Calculated properties

crystal; space group; method; reflectance (450 nm) [%]; reflectance (550 nm) [%]; reflectance (633 nm) [%]; reflectance (650 nm) [%]
cubic K₃Mn₄F₁₂; #229; r2SCAN+U; 2; 1; 0.0; 0.0
Nb4ZnGe; P4/mcc; r2SCAN; 53; 56; 59; 59